{"compound": "MgZr5N6", "space_group": "C2/m, No. 12", "system": "dilute In impurity", "method": "r²SCAN", "In solution enthalpy [eV]": 2.01, "In solution enthalpy at saturation [eV]": 2.01, "relaxation volume of the In solute [Å^3]": 1.6}